C₇H₁₃ClOPdS (P1̄, #2) by r2SCAN+rVV10 shifted to the HSE06 gap => index of refraction at 28° to the a-axis for a wavelength of 589 nm 1.76, refractive index for 589 nm light polarised at an angle of 20° to the b-axis 1.93, 589 nm refractive index for polarization 49° off the c-axis 1.96
TlMnIBr2 (P21/m) by r2SCAN+U+rVV10 shifted to the HSE06 gap => 589 nm refractive index for polarization 38° off the c-axis 2.17, RI (λ = 589 nm, close to the ac-plane normal) 2.20, index of refraction at 31° to the a-axis for a wavelength of 589 nm 2.21
HgCd₂Te₃ (Cmc2₁, #36) by r2SCAN shifted to the HSE06 gap with spin–orbit coupling => refractive index n along [100] at λ = 589 nm 3.22, real part of the refractive index for E ∥ b at 589 nm 3.22, RI at 589 nm (along c) 3.31
Fe5Sb(PO4)6 (P1) by r2SCAN+U shifted to the HSE06 gap => 589 nm refractive index for polarization 60° off the c-axis 1.82, refractive index for 589 nm light polarised at an angle of 55° to the b-axis 1.82, index of refraction at 26° to the a-axis for a wavelength of 589 nm 1.84
MgBe2TeO6 (C2/c) by r2SCAN shifted to the HSE06 gap => index of refraction at 30° to the a-axis for a wavelength of 589 nm 1.75, real part of the refractive index for E ∥ b at 589 nm 1.78, 589 nm refractive index for polarization 54° off the c-axis 1.81
CdF₂·H₂O (Cmc2₁, #36) by r2SCAN+rVV10 shifted to the HSE06 gap => refractive index n along [100] at λ = 589 nm 1.61, real part of the refractive index for E ∥ b at 589 nm 1.64, RI at 589 nm (along c) 1.63
LaPtF₇ (P2₁/c, #14) by r2SCAN shifted to the HSE06 gap => real part of the refractive index for E ∥ b at 589 nm 1.62, index of refraction at 589 nm almost perpendicular to the ab-plane 1.62, index of refraction at 7° to the a-axis for a wavelength of 589 nm 1.63
Cs₃U₂Ge₂O₁₁ (P2₁/c, #14) by r2SCAN+U shifted to the HSE06 gap => index of refraction at 7° to the a-axis for a wavelength of 589 nm 1.79, real part of the refractive index for E ∥ b at 589 nm 1.79, index of refraction at 589 nm almost perpendicular to the ab-plane 1.83
TiTeSe4 (Imma) by r2SCAN+rVV10 shifted to the HSE06 gap => refractive index n along [100] at λ = 589 nm 3.89, real part of the refractive index for E ∥ b at 589 nm 3.81, RI at 589 nm (along c) 2.92
GaSnF₅ (Immm, #71) by r2SCAN shifted to the HSE06 gap => refractive index n along [100] at λ = 589 nm 1.66, real part of the refractive index for E ∥ b at 589 nm 1.65, RI at 589 nm (along c) 1.66
In₆SnTe₁₀ (C2, #5) by r2SCAN+rVV10 shifted to the HSE06 gap => index of refraction at 40° to the a-axis for a wavelength of 589 nm 3.70, real part of the refractive index for E ∥ b at 589 nm 3.71, 589 nm refractive index for polarization 40° off the c-axis 3.74
Na₅USe₅ (C2/m, #12) by r2SCAN+rVV10 shifted to the HSE06 gap => index of refraction at 10° to the a-axis for a wavelength of 589 nm 2.70, 589 nm refractive index for polarization 29° off the c-axis 2.83, RI (λ = 589 nm, close to the ac-plane normal) 3.07
SbO2H5Cl6 (C2/c) by r2SCAN+rVV10 shifted to the HSE06 gap => index of refraction at 24° to the a-axis for a wavelength of 589 nm 1.81, real part of the refractive index for E ∥ b at 589 nm 1.83, 589 nm refractive index for polarization 49° off the c-axis 1.84
Ho₃CuGeS₇ (P6₃, #173) by r2SCAN shifted to the HSE06 gap => ordinary-ray index of refraction at a wavelength of 589 nm 2.78, RI at 589 nm (along c) 2.71
YGaO₃ (R3̄c, #167) by r2SCAN shifted to the HSE06 gap => ordinary-ray index of refraction at a wavelength of 589 nm 2.04, RI at 589 nm (along c) 1.97
cadmium orthoborate (Pnnm, #58) by r2SCAN shifted to the HSE06 gap => refractive index n along [100] at λ = 589 nm 1.86, real part of the refractive index for E ∥ b at 589 nm 1.83, RI at 589 nm (along c) 1.85
Sr₂MnS₃ (Pnma, #62) by r2SCAN shifted to the HSE06 gap => refractive index n along [100] at λ = 589 nm 2.30, real part of the refractive index for E ∥ b at 589 nm 2.34, RI at 589 nm (along c) 2.29
Pb3TiO5 (P21) by r2SCAN shifted to the HSE06 gap => 589 nm refractive index for polarization 24° off the c-axis 2.27, index of refraction at 27° to the a-axis for a wavelength of 589 nm 2.35, real part of the refractive index for E ∥ b at 589 nm 2.35
C₇H₁₂AlBCl₆N₂ (P2₁, #4) by r2SCAN+rVV10 shifted to the HSE06 gap => real part of the refractive index for E ∥ b at 589 nm 1.68, 589 nm refractive index for polarization 31° off the c-axis 1.74, index of refraction at 36° to the a-axis for a wavelength of 589 nm 1.78
Ca₂TaN₃ (Cmc2₁, #36) by r2SCAN shifted to the HSE06 gap => refractive index n along [100] at λ = 589 nm 2.56, real part of the refractive index for E ∥ b at 589 nm 2.56, RI at 589 nm (along c) 2.80
Pd(O2)F2 (P-1) by r2SCAN+rVV10 shifted to the HSE06 gap => index of refraction at 25° to the a-axis for a wavelength of 589 nm 2.06, refractive index for 589 nm light polarised at an angle of 43° to the b-axis 3.06, 589 nm refractive index for polarization 32° off the c-axis 4.80
Bi2MgO4 (C2/m) by r2SCAN shifted to the HSE06 gap => refractive index at 589 nm nearly normal to the bc plane 2.20, 589 nm refractive index for polarization 6° off the c-axis 2.33, real part of the refractive index for E ∥ b at 589 nm 2.34
Ba₃Al(BO₃)₃ (R3̄, #148) by r2SCAN shifted to the HSE06 gap => ordinary-ray index of refraction at a wavelength of 589 nm 1.78, RI at 589 nm (along c) 1.77
CuAsTeSe (R3m, #160) by r2SCAN+rVV10 shifted to the HSE06 gap => ordinary-ray index of refraction at a wavelength of 589 nm 3.59, RI at 589 nm (along c) 2.81
RbLiCdCl₄ (P2₁/m, #11) by r2SCAN+rVV10 shifted to the HSE06 gap => real part of the refractive index for E ∥ b at 589 nm 1.72, 589 nm refractive index for polarization 40° off the c-axis 1.73, index of refraction at 49° to the a-axis for a wavelength of 589 nm 1.77
LiSrRhF₆ (P312, #149) by r2SCAN shifted to the HSE06 gap => ordinary-ray index of refraction at a wavelength of 589 nm 1.55, RI at 589 nm (along c) 1.54
skippenite (Bi₂TeSe₂) (R3̄m, #166) by r2SCAN+rVV10 shifted to the HSE06 gap => ordinary-ray index of refraction at a wavelength of 589 nm 6.27, RI at 589 nm (along c) 5.58
Ni(NO₃)₂·2H₂O (P2₁/c, #14) by r2SCAN+U+rVV10 shifted to the HSE06 gap => real part of the refractive index for E ∥ b at 589 nm 1.57, RI at 589 nm (along c) 1.70, refractive index n along [100] at λ = 589 nm 1.80
trisodium niobate (P2/c, #13) by r2SCAN shifted to the HSE06 gap => real part of the refractive index for E ∥ b at 589 nm 1.88, index of refraction at 5° to the a-axis for a wavelength of 589 nm 1.89, index of refraction at 589 nm almost perpendicular to the ab-plane 1.93
AgVP₂Se₆ (P1, #1) by r2SCAN+rVV10 shifted to the HSE06 gap => index of refraction at 589 nm almost perpendicular to the ab-plane 2.50, refractive index for 589 nm light polarised at an angle of 55° to the b-axis 3.07, index of refraction at 26° to the a-axis for a wavelength of 589 nm 3.42
YPSe₄ (P1̄, #2) by r2SCAN+rVV10 shifted to the HSE06 gap => 589 nm refractive index for polarization 16° off the c-axis 2.63, refractive index for 589 nm light polarised at an angle of 13° to the b-axis 2.76, refractive index at 589 nm nearly normal to the bc plane 2.88
C12H36AgBiI12N4 (P-1) by r2SCAN shifted to the HSE06 gap with spin–orbit coupling => 589 nm refractive index for polarization 25° off the c-axis 2.29, index of refraction at 35° to the a-axis for a wavelength of 589 nm 2.44, refractive index for 589 nm light polarised at an angle of 30° to the b-axis 2.57